DFT results

Within r2SCAN, In₂Ni₃Te₂ in R3̄m, No. 166 is found to have a mean Bader basin volume (Ni) of 13.9 Å³, a mean Bader basin volume (In) of 20.1 Å³ and a mean Bader basin volume (Te) of 26.2 Å³.